Calculations on Tl2CeCl6 in P21/c with r²SCAN+rVV10 yield an electrons per atom (filled shells, Cl 3p) of 5.3 and a band centre from the valence band top (filled shells, Cl 3p) of -1.54 eV.
Calculations on a random alloy of CuIn0.375B0.625S2 in I-42d with HSE06 yield a theoretical band gap of 2.48 eV.
Calculations on LaNi2B2C in I4/mmm, No. 139 with r2SCAN yield an electrons per atom (filled shells, B 2p) of 2.5, a band centre from the Fermi level (filled shells, B 2p) of -4.53 eV, an electrons per atom (filled shells, C 2p) of 3.3 and a band centre from the Fermi level (filled shells, C 2p) of -4.74 eV.
Calculations on AgS4 in C2/m with r²SCAN+rVV10 yield an elastic constant (C11) of 39.6 GPa, an elastic constant (C12) of 18.7 GPa, an elastic constant (C13) of 38.9 GPa, an elastic constant (C22) of 60.6 GPa, an elastic constant (C23) of 31.2 GPa and an elastic constant (C33) of 80.1 GPa.